{"formula": "K3Ti2Br9", "sg": "P21", "xc": "r²SCAN+U+rVV10", "CBM effective mass [m_e]": 20.00}
{"formula": "Ba2CdP2", "sg": "Cmc21", "xc": "r²SCAN+rVV10", "CBM effective mass [m_e]": 0.28}
{"formula": "ordered Mg0.8Cd0.2S", "sg": "I-4m2", "xc": "r²SCAN", "CBM effective mass [m_e]": 0.30}
{"formula": "LiPa2UO8", "sg": "F222", "xc": "r²SCAN", "CBM effective mass [m_e]": 11.00}
{"formula": "SiO2", "sg": "I-43m", "xc": "r²SCAN", "CBM effective mass [m_e]": 0.63, "experimental value": "SiO2 (amorphous): electron mass = 0.5 m_e (film, tunnelling effective mass, thermally grown thin oxide, Fowler-Nordheim tunnelling)"}
{"formula": "MgY2SiO6", "sg": "R-3", "xc": "HSE", "CBM effective mass [m_e]": 1.21}
{"formula": "Al2SSe2", "sg": "Cc", "case": "[001] axis strained uniaxially by -1%", "xc": "r²SCAN", "CBM effective mass [m_e]": 0.27}
{"formula": "NH4Fe(HPO3)2", "sg": "P63mc", "xc": "r²SCAN+U+rVV10", "CBM effective mass [m_e]": 7.00}